Simulation summary

* MgRh₂Se₄ [Fd3̄m]: r²SCAN Froehlich coupling parameter of the electron polaron 0.080, electron polaron binding energy 2.5 meV, electron effective mass including polaronic renormalisation 0.32 m_0, Fröhlich electron-phonon coupling parameter for holes 0.180, E_bind of the hole polaron 5.6 meV, polaron-renormalised hole mass 1.4 m_0